* AgNi₂CoF₈ in No. 65: DFT-HSE06 theoretical band gap 0.5 eV
* HfPd2Cu in P4/mmm: DFT-HSE06 theoretical band gap 0.0 eV
* ZrSi₂S₆ in No. 164: r²SCAN+rVV10 theoretical band gap 0.4 eV
* SrNiAu₂ in No. 160: WC theoretical band gap 0.0 eV
* Zr₂CoCuSn₂ in No. 156: DFT-HSE06 theoretical band gap 0.0 eV
* ZrNi₂Ge₂ in No. 129: DFT-HSE06 theoretical band gap 0.0 eV
* LaIrF7 in P21/c: DFT-HSE06 theoretical band gap 2.2 eV
* Bi₂O₂(SeO₄) in No. 15: DFT-HSE06 theoretical band gap 3.7 eV
* YLaSi₂ in No. 38, on the lattice of CaLaSi2: WC theoretical band gap 0.0 eV
* RbLi₂AsBr₆ in No. 148, on the lattice of RbLi2SbBr6: DFT-HSE06 theoretical band gap 3.9 eV
* LaRuIrP₂ in No. 129: DFT-r2SCAN theoretical band gap 0.0 eV
* Ta₅WCN₅ in No. 156: r²SCAN+SOC theoretical band gap 0.0 eV
* AuInGeSe₂S₂ in No. 5: DFT-PBEsol theoretical band gap 0.6 eV
* PtTa₂S₂Se₄ in No. 156: HSE06+D3(BJ) theoretical band gap 0.0 eV
* NaUO₄ in No. 166, +1.2% biaxial strain in the (0001) plane: HSE12s theoretical band gap 0.0 eV
* NaHg₂O₂I in No. 180: DFT-HSE06 theoretical band gap 2.6 eV